DFT results

[r2SCAN] Eu3SnO (Pm-3m): compression modulus = 56 GPa